{"formula": "fct CoPt", "xc": "PET-OMat-S (machine-learned potential)", "conventional cell volume (Z = 1) [Å³]": 26.88}